{"formula": "Pb3HgS2Te2", "sg": "P4/mmm, no. 123", "xc": "MACE-MPA-0 (machine-learned potential)", "volume of the unit cell [Å³]": 247.6, "number of formula units Z": 1}
{"formula": "Mn2FeV3(PO4)6", "sg": "P1, no. 1", "xc": "r2SCAN+U", "volume of the unit cell [Å³]": 438.5, "number of formula units Z": 1}